Q: What does r2SCAN, harmonic, at constant volume give for HfRuB2 (space group Pnma)?
A: The harmonic vibrational heat capacity at 298 K calculated with r2SCAN is 73.6 J/(mol K).

Task: estimate the r2SCAN, harmonic, at constant volume result for NiAs-type MgSe.
Answer: harmonic vibrational heat capacity at 298 K calculated with r2SCAN 46.8 J/(mol K)
Measurements on MgSe (rock salt, Fm-3m) find a heat capacity of 47.98 J/(mol K) (298 K).